First-principles data

BaLi$_4$Na (P6$_3$mc, no. 186)
functional: r2SCAN
conventional cell volume: 376.9 Å³
number of atoms in the cell: 12